DFT results

| Formula | Space group | System | Method | Maximum first-shell N–neighbour separation r_max [Å] | Average lateral strain [%] |
|---|---|---|---|---|---|
| C₄H₄N₈O₂ | P2₁/c, #14 | -2.4% uniaxial strain parallel to [001] | HSE06+D3 | 1.407 | 1.117 |